Task: estimate the DFT (r2SCAN) result for Sc$_{5}$Mg$_{2}$Ir$_{2}$Au in P4/mbm.
Answer: ε″ (interband, 3 eV) 11 and ε″ (interband, 5 eV) 8.3